Simulation summary

At the PBEsol+SOC level, H2La2STe in #164 shows a calculated E_g^dir of 1.466 eV.

According to HISS, the (001) CdPb2Te3 surface in #71 (13.2 Å film) has a calculated E_g^dir of 1.274 eV.